Simulation summary

TeO2/phosphorene bilayer by r²SCAN+rVV10 -> binding energy 16.7 meV/Å², spacing 3.14 Å, interface dipole -0.0787 eV
CdI2/GaS bilayer by r²SCAN+rVV10 -> binding energy 10.72 meV/Å², spacing 3.616 Å, interface dipole -0.021 eV
PtTeSe on Bi2Te2Se by r²SCAN+rVV10 -> binding energy 15.06 meV/Å², spacing 3.434 Å, interface dipole 0.153 eV
BiITe/Cu2WS4 bilayer by r²SCAN+rVV10 -> binding energy 11.6 meV/Å², spacing 3.45 Å, interface dipole -0.0563 eV